Computed values

* wurtzite ZnO [P63mc], Cu on Zn's site next to S on O's site: PBE0 (remark: Cu_Zn–S_O can rearrange into a lower defect; at or just beyond a band edge in HSE06) ε(0/-1) − Ev 2.98 eV, Ec − ε(0/-1) 0.23 eV
* Cu2Al2Te3S [C2], Co on Cu's site: r²SCAN+rVV10 with HSE06 band edges (remark: further charges may be stable) ε(+1/0) − Ev 0.61 eV, Ec − ε(+1/0) 1.45 eV
* Ti2RhIrAs2 [Pm], interstitial H: HSE06 ε(+1/-1) − Ev 1.06 eV, Ec − ε(+1/-1) 0.66 eV
* triclinic MoN3Sr [P1], Mo vacancy, position 1a, x/a = 0.48, y/b = 0.51, z/c = 0.98: r²SCAN with HSE06 band edges (remark: further charges may be stable) ε(+4/+3) − Ev 0.06 eV, Ec − ε(+4/+3) 1.36 eV, ε(+3/+2) − Ev 0.56 eV, Ec − ε(+3/+2) 0.86 eV, ε(+2/+1) − Ev 0.88 eV, Ec − ε(+2/+1) 0.54 eV
* Ba2MgSi2O7 [P-421m], Li on Mg's site: DD-RSH-CAM (remark: further charges may be stable) ε(0/-1) − Ev 2.80 eV, Ec − ε(0/-1) 5.74 eV
* monoclinic CdSe2Zn [Cm], Al-on-Zn substitution, position 2a, x/a = 0.49, y/b = 0, z/c = 0.48: HSE06 ε(+1/0) − Ev 1.83 eV, Ec − ε(+1/0) 0.02 eV
* rhombohedral Cd4Se5Zn [R3m], Se vacancy, position 3a, x/a = 0, y/b = 0, z/c = 0.45: r²SCAN+rVV10 with HSE06 band edges (remark: further charges may be stable) ε(+2/0) − Ev 1.10 eV, Ec − ε(+2/0) 0.47 eV
* NaBS2 [R-3c], S vacancy, site 18e at 0.24 0 0.25: r²SCAN with HSE06 band edges (remark: further charges may be stable) ε(+2/+1) − Ev 0.29 eV, Ec − ε(+2/+1) 3.21 eV, ε(+1/0) − Ev 1.86 eV, Ec − ε(+1/0) 1.64 eV, ε(0/-1) − Ev 3.33 eV, Ec − ε(0/-1) 0.17 eV
* orthorhombic Ca3MgO4 [Cmmm], N-on-O substitution, Wyckoff site 4h, x = 0.26, y = 0, z = 0.5: r²SCAN with HSE06 band edges (remark: further charges may be stable) ε(+2/0) − Ev 1.12 eV, Ec − ε(+2/0) 4.49 eV, ε(0/-1) − Ev 2.46 eV, Ec − ε(0/-1) 3.16 eV
* monoclinic hafnium oxide [P2_1/c], N-Sc pair (N(O)–Sc(Hf)): r2SCAN (remark: N_O–Sc_Hf(+4) has rearranged away from the named sites; N_O–Sc_Hf(+3) has rearranged away from the named sites) ε(+4/+3) − Ev 0.23 eV
* monoclinic As2Se3 (arsenic triselenide) [C2/m], Se vacancy, Wyckoff position 4i (0.47, 0, 0.71): DD-RSH-CAM (remark: further charges may be stable) ε(+2/0) − Ev 0.62 eV, Ec − ε(+2/0) 0.28 eV
* cubic zinc telluride, Zn on the Te site: HSE06 ε(-1/-2) − Ev 2.03 eV, Ec − ε(-1/-2) 0.29 eV
* NaErO2 [C2/c], Zr on Er's site, site 4e at 0 0.31 0.25: DD-RSH-CAM (remark: further charges may be stable; 4f levels left out) ε(+1/0) − Ev 6.63 eV, Ec − ε(+1/0) 0.92 eV, ε(0/-1) − Ev 7.06 eV, Ec − ε(0/-1) 0.49 eV, ε(-1/-2) − Ev 7.51 eV, Ec − ε(-1/-2) 0.05 eV
* tetragonal Cu2MoSe4 [P-42m], Se vacancy: DD-RSH-CAM ε(+1/0) − Ev 0.30 eV, Ec − ε(+1/0) 1.32 eV
* B-niobium pentoxide [C2/c], H interstitial defect: HSE06 (remark: further charges may be stable) ε(+1/0) − Ev 3.56 eV, Ec − ε(+1/0) 0.54 eV
* α-GeTe [R3m], Na on Ge's site: r²SCAN+rVV10 with HSE06 band edges ε(0/-1) − Ev 0.00 eV, Ec − ε(0/-1) 0.72 eV
* 4H-silicon carbide, Cl-C pair (Cl(C)–C(i)): HSE06 (remark: Cl_C–C_i(+1) has rearranged away from the named sites; Cl_C–C_i(0) has rearranged away from the named sites) ε(+1/0) − Ev 2.79 eV, Ec − ε(+1/0) 0.35 eV
* cubic AlGa7P8 [F-43m], Cr-on-Ga substitution, position 4a, x/a = 0, y/b = 0, z/c = 0: r²SCAN with HSE06 band edges ε(+1/0) − Ev 0.50 eV, Ec − ε(+1/0) 1.77 eV, ε(0/-1) − Ev 1.33 eV, Ec − ε(0/-1) 0.94 eV, ε(-1/-2) − Ev 1.97 eV, Ec − ε(-1/-2) 0.30 eV
* BeZnSn2As4 [I-4], interstitial H: r²SCAN with HSE06 band edges ε(+1/-1) − Ev 0.77 eV, Ec − ε(+1/-1) 0.38 eV
* tetragonal AgGeInTe4 [I-4], Te vacancy: DD-RSH-CAM ε(+2/0) − Ev 0.19 eV, Ec − ε(+2/0) 1.22 eV, ε(0/-1) − Ev 0.92 eV, Ec − ε(0/-1) 0.48 eV, ε(-1/-2) − Ev 1.02 eV, Ec − ε(-1/-2) 0.38 eV
* trigonal As2SrZn2 [P-3m1], Li-on-Sr substitution: r²SCAN with HSE06 band edges ε(0/-1) − Ev 0.01 eV, Ec − ε(0/-1) 1.13 eV
* AgIn5S8 [F-43m], In vacancy, site 4c at 0.25 0.25 0.25: r²SCAN with HSE06 band edges (remark: further charges may be stable) ε(+1/-3) − Ev 0.65 eV, Ec − ε(+1/-3) 0.29 eV
* magnesium scandium selenide spinel, Se interstitial: HSE06 (remark: further charges may be stable) ε(+2/0) − Ev 0.21 eV, Ec − ε(+2/0) 1.82 eV
* tetragonal BaCu2O2 [I4_1/amd], O vacancy: DD-RSH-CAM (remark: further charges may be stable) ε(+2/+1) − Ev 0.16 eV, Ec − ε(+2/+1) 3.36 eV, ε(+1/0) − Ev 1.50 eV, Ec − ε(+1/0) 2.02 eV
* sinoite (disilicon dinitride oxide), P-H pair (P(Si)–H(i)): r2SCAN ε(0/-2) − Ev 4.54 eV
* VO(PO4) [P4/n], V vacancy: r²SCAN+rVV10 with HSE06 band edges (remark: further charges may be stable) ε(+1/0) − Ev 0.87 eV, Ec − ε(+1/0) 2.23 eV, ε(0/-1) − Ev 1.47 eV, Ec − ε(0/-1) 1.63 eV, ε(-1/-5) − Ev 2.69 eV, Ec − ε(-1/-5) 0.42 eV
* tetragonal CdHgMg2S4 [I-42m], Cd vacancy: HSE06 (remark: further charges may be stable) ε(+4/+2) − Ev 0.23 eV, Ec − ε(+4/+2) 2.36 eV, ε(+2/0) − Ev 0.85 eV, Ec − ε(+2/0) 1.73 eV, ε(0/-2) − Ev 1.42 eV, Ec − ε(0/-2) 1.17 eV
* glassy TiO2, S-on-O substitution, mean of the individual site values: r2SCAN (remark: the same calculation in HSE06 failed its lab check; a learned potential made the glass) ε(+2/+1) − Ev 2.61 eV, ε(+1/0) − Ev 1.28 eV, ε(0/-1) − Ev 2.87 eV, ε(+2/0) − Ev 1.95 eV
* tetragonal LaCuOSe (lanthanum copper oxyselenide) [P4/nmm], N-on-Se substitution: HSE06 (remark: further charges may be stable) ε(0/-1) − Ev 0.80 eV, Ec − ε(0/-1) 1.91 eV
* Sr2CaWO6 [I4/m], Sr on Ca's site: DD-RSH-CAM (remark: The perfect crystal gains by a distortion that a defect or a carrier set off in another calculation, so it is probably unstable at 0 K, and these numbers are for the undistorted form) ε(+2/+1) − Ev 1.72 eV, Ec − ε(+2/+1) 4.17 eV, ε(+1/0) − Ev 2.21 eV, Ec − ε(+1/0) 3.68 eV
* orthorhombic Ge2N2O [Cmc2_1], Al-on-Ge substitution: HSE06 (remark: further charges may be stable) ε(0/-1) − Ev 1.02 eV, Ec − ε(0/-1) 3.41 eV
* rhombohedral Cd4S3Se [R3m], Se on the Cd site, position 3a, x/a = 0, y/b = 0, z/c = 0.5: HSE06 (remark: further charges may be stable) ε(+2/+1) − Ev 0.02 eV, Ec − ε(+2/+1) 1.69 eV, ε(+1/0) − Ev 0.35 eV, Ec − ε(+1/0) 1.37 eV, ε(0/-1) − Ev 1.70 eV, Ec − ε(0/-1) 0.01 eV